DFT results

Within DFT-HSE06, the Zn 2p3/2 level in chalcopyrite ZnGeP2 is found to have a BE relative to the VBM of 1018.34 eV.
The Cu 2p3/2 level in 2H-CuScO2 (space group P63/mmc, #194) was studied in DFT-HSE06, where its BE relative to the VBM equals 929.34 eV.
The Se 3d5/2 level in α-GeSe (space group Pnma, #62) was studied in DFT-HSE06, where its BE relative to the VBM equals 53.09 eV.
Within DFT-r2SCAN, the Zr 3d level in cubic Zr3N4 (reference: zirconium, in space group 194) is found to have a BE relative to the VBM of 179.79 eV, a shift in binding energy of 0.99 eV, an initial-state shift of -0.18 eV and a final-state relaxation component of ΔBE of 1.18 eV.
The O 1s level in VO2(M2) was studied in DFT-HSE06, where its BE relative to the VBM equals 527.12 eV.
Within DFT-r2SCAN, the V 2p level in t-LaVO4 (reference: vanadium, in space group 229) is found to have a BE relative to the VBM of 514.14 eV, a shift in binding energy of 2.04 eV, an initial-state shift of -0.12 eV and a final-state relaxation component of ΔBE of 2.16 eV.
Within DFT-r2SCAN, the O 1s core level of TaVO5 (space group Pnma) (reference: IrO2, in space group 136) is found to have a BE relative to the VBM of 528.05 eV, a shift in binding energy of -1.95 eV, an initial-state shift of -3.22 eV and a final-state relaxation component of ΔBE of 1.27 eV.
Within DFT-HSE06, the N 1s level in La3Si6N11 (space group P4bm, #100) is found to have a BE relative to the VBM of 394.61 eV.
The Ca 2p3/2 level in CaTi2O4 (space group Cmcm, #63) was studied in r2SCAN+U, where its BE relative to the VBM equals 347.97 eV.
The C 1s level in rhombohedral B4C (space group R-3m, #166) was studied in DFT-HSE06, where its BE relative to the VBM equals 283.16 eV.
Within DFT-HSE06, the Zn 2p3/2 level in 8H-ZnS is found to have a BE relative to the VBM of 1017.89 eV.
Within DFT-HSE06, the Ta 4f7/2 level in LiTaO3 (space group Pnma, #62) is found to have a BE relative to the VBM of 23.10 eV.
Within DFT-HSE06, the O 1s core level of Ba2InNbO6 (space group Fm-3m) is found to have a BE relative to the VBM of 526.17 eV.
Within DFT-HSE06, the Ru 3d5/2 level in Ba5Ru2O10 (space group P63/mmc, #194) is found to have a BE relative to the VBM of 280.67 eV.
Within DFT-r2SCAN, the O 1s level in pyrochlore Sc2Si2O7 (space group Fd-3m, #227) (reference: IrO2, in space group 136) is found to have a BE relative to the VBM of 528.82 eV, a shift in binding energy of -1.18 eV, an initial-state shift of -3.34 eV and a final-state relaxation component of ΔBE of 2.15 eV.
Within DFT-r2SCAN, the O 1s level in Bi12SnO20 (space group I23, #197) (reference: IrO2, in space group 136) is found to have a BE relative to the VBM of 528.03 eV, a shift in binding energy of -1.97 eV, an initial-state shift of -2.80 eV and a final-state relaxation component of ΔBE of 0.83 eV.
The Sr 3d core level of Sr2Zn2Sb3 (space group C2/m) (reference: strontium, in space group 225) was studied in DFT-r2SCAN, where its BE relative to the VBM equals 133.83 eV, its shift in binding energy equals -0.37 eV, its initial-state shift equals -0.83 eV and its final-state relaxation component of ΔBE equals 0.46 eV.
Within DFT-r2SCAN, the Ag 3d core level of Ag3PO4 (space group P-43n) (reference: silver, in space group 225) is found to have a BE relative to the VBM of 367.29 eV, a shift in binding energy of -1.01 eV, an initial-state shift of -2.62 eV and a final-state relaxation component of ΔBE of 1.61 eV.
The Rb 3d level in RbTmO2 (space group R-3m, #166) (reference: rubidium, in space group 229) was studied in DFT-r2SCAN, where its BE relative to the VBM equals 109.30 eV, its shift in binding energy equals -2.70 eV, its initial-state shift equals -3.74 eV and its final-state relaxation component of ΔBE equals 1.04 eV.
Within DFT-HSE06, the Cu 2p3/2 level in AgCu2PS4 (space group Pmn21, #31) is found to have a BE relative to the VBM of 929.62 eV.
The Zr 3d5/2 level in Hf2ZrN4 (space group Cmcm, #63) was studied in DFT-HSE06, where its BE relative to the VBM equals 178.86 eV.
Within DFT-HSE06, the Bi 4f7/2 level in Bi2O3 (space group P-421c, #114) is found to have a BE relative to the VBM of 155.24 eV.
The Ba 3d level in hexagonal perovskite Ba5Nb4O15 (reference: barium, in space group 229) was studied in DFT-r2SCAN, where its BE relative to the VBM equals 777.64 eV, its shift in binding energy equals -2.86 eV, its initial-state shift equals -4.71 eV and its final-state relaxation component of ΔBE equals 1.85 eV.
The Ge 3d5/2 level in clinopyroxene MgGeO3 (space group C2/c, #15) was studied in DFT-HSE06, where its BE relative to the VBM equals 28.95 eV.
The Mg 2p level in corundum-type Mg4Nb2O9 (reference: magnesium, in space group 194) was studied in DFT-r2SCAN, where its BE relative to the VBM equals 47.65 eV, its shift in binding energy equals -1.85 eV, its initial-state shift equals -4.00 eV and its final-state relaxation component of ΔBE equals 2.15 eV.
The Zn 2p level in stannite Ag2ZnSnS4 (reference: zinc, in space group 194) was studied in DFT-r2SCAN, where its BE relative to the VBM equals 1021.53 eV, its shift in binding energy equals -0.27 eV, its initial-state shift equals -1.38 eV and its final-state relaxation component of ΔBE equals 1.11 eV.
Within DFT-HSE06, the Ag 3d5/2 level in AgCdInS3 (space group Cm, #8) is found to have a BE relative to the VBM of 364.92 eV.
Within DFT-r2SCAN, the S 2p level in wurtzite CdS (reference: 2H-TaS2, in space group 194) is found to have a BE relative to the VBM of 160.57 eV, a shift in binding energy of -0.24 eV, an initial-state shift of -0.83 eV and a final-state relaxation component of ΔBE of 0.59 eV.
The C 1s level in La(CN2)F (space group Cmcm, #63) (reference: graphite, in space group 194) was studied in DFT-r2SCAN, where its BE relative to the VBM equals 285.26 eV, its shift in binding energy equals 0.86 eV, its initial-state shift equals -0.27 eV and its final-state relaxation component of ΔBE equals 1.14 eV.
The Sb 3d level in ordered AlSb0.125As0.875 (space group F-43m, #216) (reference: antimony, in space group 166) was studied in DFT-r2SCAN, where its BE relative to the VBM equals 526.86 eV, its shift in binding energy equals -1.34 eV, its initial-state shift equals -2.04 eV and its final-state relaxation component of ΔBE equals 0.70 eV.
Within DFT-r2SCAN, the S 2p level in ZnAlAsS (space group R3m, #160) (reference: 2H-TaS2, in space group 194) is found to have a BE relative to the VBM of 161.76 eV, a shift in binding energy of 0.95 eV, an initial-state shift of 0.30 eV and a final-state relaxation component of ΔBE of 0.65 eV.
Within DFT-HSE06, the N 1s level in Li8N2Se (space group I41md, #109) is found to have a BE relative to the VBM of 393.51 eV.